DFT results

Formula & Symmetry & Functional & Remark & Result \\
\hline
Bi2CuRuO6 & P21/c & r²SCAN & - & mean atomic volume 12.4 Å³ per atom \\
MoLa₂O₆ & P2₁/c, No. 14 & r²SCAN & - & first-order pressure coefficient of the electronic gap -19.9 meV/GPa; calculated volume deformation potential of the band gap a_V 1.38 eV; calculated V(∂E_g^dir/∂V) 0.39 eV; hydrostatic bulk modulus 69.4 GPa \\
film of InGaSb₂(100) [zincblende (110)] on CdZnTe₂(100) [zincblende (110)] & - & r2SCAN+rVV10 with dielectric-dependent hybrid r2SCAN band edges & not checked against measurements & valence-band offset (InGaSb₂ minus CdZnTe₂) 0.93 eV; conduction-band offset (InGaSb₂ minus CdZnTe₂) -0.82 eV \\
Ba₃Ge₂Bi₂ & Immm, No. 71 & r2SCAN+rVV10 & - & unscreened Drude plasma energy 2.53 eV; lowest of the three principal unscreened plasma energies 1.54 eV; lowest plasmon energy ħω_pl 10.32 eV; percentage of solar radiation absorbed by an opaque slab 59 %; visible light transmission (VLT) through a 10 nm film 44 %; spectral width of the indefinite-permittivity range 0.16 eV \\